Simulation summary

compound & theory & adhesion energy [meV/Å²] & vertical distance between the layers [Å] & interfacial dipole shift [eV] \\
\hline
SiH on WSe2 & r2SCAN+rVV10 & 9.90 & 2.772 & 0.006 \\
GaS on In2Se3-oct & r2SCAN+rVV10 & 12.5 & 3.47 & -0.123 \\
bilayer with GaSe on top of MoSeS & r2SCAN+rVV10 & 14.53 & 3.543 & -0.08 \\
GaS on TeO2 & r2SCAN+rVV10 & 13.8 & 3.11 & -0.00262 \\
bilayer with MoSTe on top of WSSe & r2SCAN+rVV10 & 17.97 & 3.798 & -0.047 \\
bilayer with SnSe2 on top of CdI2 & r2SCAN+rVV10 & 10.60 & 3.689 & 0.067 \\
bilayer with ScOBr on top of SiH & r2SCAN+rVV10 & 6.89 & 2.74 & -0.0355 \\